* Ga₃NiY₄ (Pmm2): DFT (r2SCAN) number of electrons in occupied 4d states per Y atom 2.0, EF-referenced center of mass of the occupied Y 4d partial DOS -1.62 eV, number of electrons in occupied 3d states per Ni atom 8.8, EF-referenced center of mass of the occupied Ni 3d partial DOS -1.81 eV, number of electrons in occupied 4s states per Ga atom 1.1, EF-referenced center of mass of the occupied Ga 4s partial DOS -6.34 eV
* Br₄I₂NpTl₂ (C2/m): r²SCAN+U magnetisation μ0M 0.10 T
* C₂CrMo₃N₂ (112̄0) surface (P3m1), 4.2-Å-thick slab: DFT (r2SCAN) density of electronic states g(E) within roughly 0.2 eV on either side of the Fermi level 0.645 states/eV per atom
* Al₂O₃, Arᵢ migration, θ-phase, charge state 0: CCSD(T) embedded in RPA+ (remark: this method missed its lab check) migration barrier along [0 1 0] 0.37 eV
* As₃BiS₆ (0 0 1) surface (P2₁/m), terminated by S over As, S and As, from the bulk band edges: hybrid DFT (HSE06) E_vac − E_VBM 5.69 eV
* NbPt₂ (Immm), Ga_{Pt} center, 1 out of 18: DFT-PBEsol substitution energy 0.39 eV
* Ca₃O₄Zn (1 1 2) surface (P4/mmm), terminated by CaO over CaZnO₂: DFT (r2SCAN) energy of occupied surface states above the valence band maximum 0.35 eV, mean tensile surface stress (τ11 + τ22)/2 0.2 N/m
* N₂PtRhSr₂ (Pmmm): DFT (r2SCAN) partial DOS of Sr 4d states at EF per eV and Sr atom 0.14, partial DOS of Pt 5d states at EF per eV and Pt atom 0.34, partial DOS of Rh 4d states at EF per eV and Rh atom 0.48, partial DOS of N 2p states at EF per eV and N atom 0.28
* Na₂Mn₂(C₂O₄)(SO₃)₂·2H₂O (C2/c): r²SCAN+U+rVV10 number of electrons in occupied 3p states per S atom 2.1, DOS-weighted average of E − E_VBM over occupied S 3p states -5.76 eV, number of electrons in occupied 2p states per O atom 4.9, DOS-weighted average of E − E_VBM over occupied O 2p states -4.46 eV
* LaO₉Ta₃ (Pnma), calculated at 300 K: DFT (r2SCAN) median group velocity of heat-carrying phonons 2.4 km s⁻¹
* GeMnRu₂ (Fm3̄m): DFT (r2SCAN) number of electrons in occupied 4d states per Ru atom 7.5, EF-referenced center of mass of the occupied Ru 4d partial DOS -2.81 eV, number of electrons in occupied 3d states per Mn atom 5.6, EF-referenced center of mass of the occupied Mn 3d partial DOS -2.95 eV, number of electrons in occupied 4s states per Ge atom 1.3, EF-referenced center of mass of the occupied Ge 4s partial DOS -10.03 eV
* At₃CsEu (Cmcm): r²SCAN+rVV10 formation energy -1.61 eV per atom
* F₆GaSnTl (P3): DFT (r2SCAN) volume per atom 16.4 Å³/atom
* MgP₂Si (Pna2₁), Si_{Mg} center: DD-RSH-CAM (remark: further charges may be stable) E(+2/+1) - E_VBM 1.39 eV, E_CBM - E(+2/+1) 1.33 eV, E(+1/0) - E_VBM 1.67 eV, donor ionization energy (+1/0) 1.05 eV
* BCaGaO₄ (Ccc2): DFT (r2SCAN) r.m.s. amplitude of vibration of boron parallel to the a axis at 298 K 0.087 Å, RMS atomic displacement (B, b axis, 298 K) 0.094 Å, u_rms of B along c at 298 K 0.091 Å, r.m.s. amplitude of vibration of oxygen parallel to the a axis at 298 K 0.109 Å, RMS atomic displacement (O, b axis, 298 K) 0.114 Å, u_rms of O along c at 298 K 0.095 Å
* Ba₂GaSr (P4/mmm), K_{Ba} center, 1 out of 16: hybrid DFT (HSE06) density of electronic states g(E) within roughly 0.4 eV on either side of the Fermi level 0.788 states/eV per atom
* Ga4Al2N4SbP (Cm), +1.5% biaxial strain in the (100) plane: hybrid DFT (HSE06) calculated energy gap 0.00 eV
* AgAuSe₃Te (P2₁/m), V_{Au} center: r²SCAN+rVV10 with HSE06 band edges (remark: further charges may be stable) E(+1/-1) - E_VBM 0.15 eV, E_CBM - E(+1/-1) 0.07 eV
* Mg3ZrNi4 (P4/mmm): DFT (r2SCAN) plasma frequency ωp 3.72 eV, RMS Fermi velocity 4.27 ×10⁵ m/s, interconnect figure of merit ρλ 16.2 ×10⁻¹⁶ Ω m², minimum plasma energy ħω_p 2.39 eV, ωp,max 4.23 eV, resistivity × MFP along the best axis 12.8 ×10⁻¹⁶ Ω m²
* CuRu₂Zn₉ (P4/mmm): DFT (r2SCAN) minimum copper–zinc bond distance d_min 2.63 Å, minimum ruthenium–zinc bond distance d_min 2.63 Å, shortest Zn–Zn distance 2.63 Å
* BiAlTeCl4 (I-4), neutral Te vacancy, Te-rich: r²SCAN+rVV10 formation energy E_f 1.32 eV
* Y3TaO7 (C2221), interstitial O, in the growth that favours it most: r²SCAN with HSE06 band edges (remark: further charges may be stable) charge-state +2 formation energy (EF at the VB maximum) 0.32 eV, charge-state 0 formation energy (EF at the VB maximum) 2.00 eV, charge-state -2 formation energy (EF at the VB maximum) 4.67 eV
* Al6Ge5 (R-3c): DFT (r2SCAN) phonon cutoff frequency 357 1/cm, maximum ωLO(Γ) 348 1/cm, average phonon frequency ⟨ω⟩ 205 1/cm, Debye characteristic temperature from the first moment of the phonon spectrum 392 K, largest gap in the vibrational density of states (VDOS) 15 1/cm, zero-point energy correction 38.1 meV per atom
* EuF₆K₂ (Immm), calculated at 300 K: DFT (r2SCAN) lattice thermal conductivity along the a axis 3.1 W/(m K), phonon thermal conductivity along b 1.8 W/(m K), κ_lat (c axis) 1.5 W/(m K)